DFT results

AgAuCuSn in P3m1
functional: PBEsol
cell volume V (4 atoms): 76.37 Å³

Sc₂Cu₂In in P4/mbm
functional: r2SCAN
cell volume V: 178.8 Å³
number of formula units Z: 2

HfV₂H₄ in I4₁/a
functional: PBE
cell volume V (28 atoms): 230.2 Å³

MgZr₂Ti in P4/mmm
functional: PBEsol
cell volume V (4 atoms): 83.60 Å³
volume per atom: 20.90 Å³

ScPdZn in Cmcm
functional: r2SCAN+rVV10
cell volume V: 202.2 Å³
number of atoms in the cell: 12
volume per atom: 16.85 Å³

LuAcO3 in R-3c
functional: HSE06
cell volume V (hexagonal axes, Z = 6): 460.8 Å³

La3Rh2In3 in C2/m
functional: r2SCAN
cell volume V: 417.9 Å³
number of atoms in the cell: 16
volume per atom: 26.12 Å³

Ca3SiS in P3m1
functional: PBEsol
cell volume V (5 atoms): 137.2 Å³

CdAg₃ in Pm-3m
functional: r2SCAN
cell volume V (Z = 1): 72.02 Å³
volume per atom: 18.00 Å³

BaSrHfPbO₆ in Pmm2
functional: PBE
cell volume V (Z = 1): 152.0 Å³

Ti₃Cd₂ in P-3m1
functional: r2SCAN
cell volume V (5 atoms): 93.70 Å³
volume per atom: 18.74 Å³

AlSiTe in R-3m
functional: optB88-vdW
cell volume V (hexagonal axes, 18 atoms): 497.2 Å³

Sr₅Nb₄O₁₅ in P-3c1
functional: HSE06
cell volume V (48 atoms): 636.5 Å³
volume per atom: 13.26 Å³

Sr₂AgP in Cmcm
functional: r2SCAN+rVV10
cell volume V: 510.1 Å³
number of formula units Z: 4

YLuAl2O6 in R3
functional: MACE-MPA-0 (machine-learned potential)
cell volume V (hexagonal axes): 341.7 Å³
number of atoms in the cell: 30

ScTiC in Pmmn
functional: r2SCAN
cell volume V (Z = 2): 91.38 Å³
volume per atom: 15.23 Å³

K₂BiIO₆ in Fm-3m
functional: MACE-MPA-0 (machine-learned potential)
cell volume V (40 atoms): 615.5 Å³
volume per atom: 15.39 Å³

Cs₄RbCuO₂Te in P4/mmm
functional: mBEEF
cell volume V (9 atoms): 343.8 Å³
volume per atom: 38.20 Å³

filled skutterudite CeRu₄P₁₂
functional: MACE-MPA-0 (machine-learned potential)
cell volume V: 526.7 Å³
number of atoms in the cell: 34

B1 SrO
functional: r2SCAN
cell volume V: 137.4 Å³
number of atoms in the cell: 8

BaPtGaSn₂ in Fmm2
functional: AM05
cell volume V (Z = 4): 490.6 Å³
volume per atom: 24.53 Å³

La3Fe2H13 in R-3m
functional: r2SCAN
cell volume V (hexagonal axes, 54 atoms): 634.5 Å³

Y₃Pd₂Ga in P4/mmm
functional: optPBE-vdW
cell volume V (6 atoms): 133.6 Å³
volume per atom: 22.26 Å³

Sn₃SiO₈ in Cmmm
functional: rigid-ion Morse (force field)
cell volume V: 263.7 Å³
number of formula units Z: 2